First-principles data

- Y$_2$FeNiAl$_4$ (space group No. 38): r²SCAN energy above hull 62 meV/atom, cohesive energy 4.49 eV/atom, states at Fermi level 0.57 per eV per atom, unenhanced Sommerfeld coefficient 10.64 mJ/(mol K²), density 4.59 g/cm³
- SrCu$_2$In$_2$ (space group No. 12): r²SCAN energy above hull 83 meV/atom, cohesive energy 3.17 eV/atom, states at Fermi level 0.54 per eV per atom, unenhanced Sommerfeld coefficient 6.35 mJ/(mol K²), density 6.53 g/cm³
- Sc$_4$V$_2$Sn$_3$C$_3$ (space group No. 15): r²SCAN energy above hull 54 meV/atom, cohesive energy 5.49 eV/atom, states at Fermi level 0.41 per eV per atom, unenhanced Sommerfeld coefficient 11.6 mJ/(mol K²), density 5.74 g/cm³, formation energy with spin-orbit coupling -0.655 eV/atom
- MgTi$_4$Co$_5$ (space group No. 123): r²SCAN energy above hull 11 meV/atom, cohesive energy 4.73 eV/atom, states at Fermi level 0.45 per eV per atom, unenhanced Sommerfeld coefficient 10.7 mJ/(mol K²), density 6.30 g/cm³